DFT results

formula, space group, functional, result
rock-salt TiN, Fm-3m, GFN1-xTB (tight binding), unit cell volume (Z = 4) 73.40 Å³; volume per atom 9.175 Å³
Sn₄Se₅S₃, No. 8, PET-OMat-S+D3(BJ) (machine-learned potential), unit cell volume 592.0 Å³; number of atoms in the cell 24; volume per atom 24.67 Å³
BiOI, P4/nmm, hybrid DFT (HSE06), unit cell volume (Z = 2) 160.0 Å³; volume per atom 26.67 Å³
SrCaY2Sc4Ga2Si2S4, P21/m, DFT (r2SCAN), unit cell volume (32 atoms) 671.0 Å³
KGeH₃, No. 11, DFT (r2SCAN), unit cell volume (10 atoms) 167.9 Å³
W2AlInO8, Cm, PET-OMAD-S (machine-learned potential), unit cell volume 261.4 Å³; number of formula units Z 2
CoSr₂Se₄, No. 7, DFT (r2SCAN), unit cell volume 352.9 Å³; number of formula units Z 2
K₂CS₃, No. 15, DFT (r2SCAN), unit cell volume 776.6 Å³; number of atoms in the cell 24
CuNa₂KO₂, No. 107, r2SCAN+rVV10, unit cell volume 197.9 Å³; number of atoms in the cell 12
ZnPd₃, No. 225, MS2, unit cell volume 229.5 Å³; number of formula units Z 4
Nb₄MgO₁₀, No. 1, DFT (r2SCAN), unit cell volume (Z = 1) 177.2 Å³; volume per atom 11.81 Å³
HgMgTe₂, No. 122, r2SCAN+rVV10, unit cell volume (16 atoms) 544.3 Å³
Pt₂NbMg, No. 123, TPSS, unit cell volume (4 atoms) 64.04 Å³; volume per atom 16.01 Å³
Pd₂TiO₆, No. 162, hybrid DFT (HSE06), unit cell volume (9 atoms) 91.76 Å³; volume per atom 10.20 Å³
InLiGeSe₄, No. 82, WC, unit cell volume 358.1 Å³; number of formula units Z 2; volume per atom 25.58 Å³
InZn₂CuS₄, No. 31, DFT (r2SCAN), unit cell volume 326.1 Å³; number of formula units Z 2